First-principles data

[r2SCAN+rVV10] RhNiSr6 (C2/m, monoclinic): magnetic moment per atom = 0.01 Bohr magnetons per atom